DFT results

[HSE06+D3] rhombohedral Pb3Bi2Se6 [#166]: unit cell volume (hexagonal axes) = 909.8 Å³, number of formula units Z = 3
[HSE06] rhombohedral Hg3ZnS3Te [#160]: unit cell volume (hexagonal axes) = 636.3 Å³, number of formula units Z = 3
[HSE06] orthorhombic ScAgAlSn [#47]: unit cell volume (Z = 1) = 78.17 Å³, volume per atom = 19.54 Å³
[PBEsol] tetragonal HfNiC2 [#129]: unit cell volume = 79.03 Å³, number of formula units Z = 2, volume per atom = 9.879 Å³
[PBEsol] L12 TiAl3 [#221]: unit cell volume = 61.73 Å³, number of formula units Z = 1, volume per atom = 15.43 Å³
[PBEsol] CsCl-type YZn: unit cell volume = 43.53 Å³, number of formula units Z = 1
[HSE06+D3] Pb3PdO4 [I4mm]: unit cell volume = 292.3 Å³, number of formula units Z = 2
[LDA] orthorhombic Ti2VSi3 [#38]: unit cell volume = 159.9 Å³, number of atoms in the cell = 12
[r2SCAN] Be2BrF3 [P21]: unit cell volume = 187.0 Å³, number of atoms in the cell = 12
[r2SCAN+rVV10] trigonal Ge2SbInS5 [#156]: unit cell volume (18 atoms) = 398.5 Å³, volume per atom = 22.14 Å³
[MACE-MPA-0 (machine-learned potential)] Al3As2Sb [Immm]: unit cell volume = 240.7 Å³, number of atoms in the cell = 12
[PBEsol] tetragonal Li2CdI4 [#111]: unit cell volume = 247.9 Å³, number of atoms in the cell = 7
[r2SCAN+rVV10] trigonal Al2Br3Cl3 [#157]: unit cell volume = 198.2 Å³, number of formula units Z = 1
[PBE] monoclinic Ce4B2N5 [#12]: unit cell volume (22 atoms) = 297.2 Å³
[optPBE-vdW] rhombohedral K4AgCl5 [#166]: unit cell volume (hexagonal axes) = 876.6 Å³, number of atoms in the cell = 30
[r2SCAN] rhombohedral Ca4HoAl15 [#166]: unit cell volume (hexagonal axes) = 1166 Å³, number of formula units Z = 3
[PET-OMat-S+D3(BJ) (machine-learned potential)] HgCl2 [Pnma]: unit cell volume (Z = 4) = 333.4 Å³
[PBE+D3(BJ)] trigonal Pt2Se3Te [#164]: unit cell volume = 249.1 Å³, number of formula units Z = 2
[rSCAN] WC-type NbN: unit cell volume = 21.63 Å³, number of formula units Z = 1
[PBEsol] rhombohedral ZrSiC2 [#160]: unit cell volume (hexagonal axes) = 165.8 Å³, number of atoms in the cell = 12
[HSE06] tetragonal ordered MgSe0.5S0.5 [#115]: unit cell volume = 97.88 Å³, number of atoms in the cell = 4
[PBEsol] anosovite-type Ta3N5: unit cell volume (32 atoms) = 405.5 Å³, volume per atom = 12.67 Å³
[PBEsol] orthorhombic ThAu [#63]: unit cell volume (Z = 4) = 200.7 Å³
[PBE] hexagonal V2RhCo3 [#194]: unit cell volume = 147.7 Å³, number of formula units Z = 2
[r2SCAN+rVV10] SnONH [R3m]: unit cell volume (hexagonal axes) = 135.7 Å³, number of atoms in the cell = 12
[HISS+SOC] monoclinic BaAs3 [#12]: unit cell volume (16 atoms) = 442.7 Å³
[r2SCAN+rVV10] triclinic LiMg2Hg2AlS6 [#1]: unit cell volume (Z = 2) = 538.1 Å³
[r2SCAN] LiNi3Cu3Ga [Amm2]: unit cell volume (16 atoms) = 180.6 Å³
[PET-MAD-S 1.6 (machine-learned potential)] trigonal In3ScAl2N6 [#157]: unit cell volume (Z = 1) = 162.1 Å³
[PBE] SrMnP2 [P4/nmm] (remark: not the ground state): unit cell volume (8 atoms) = 166.4 Å³
[MACE-MPA-0 (machine-learned potential)] PdAgZnAl [P4/nmm]: unit cell volume (Z = 2) = 122.7 Å³
[N12] cubic Mn2CoAl [#216] (remark: doubtful): unit cell volume = 177.7 Å³, number of atoms in the cell = 16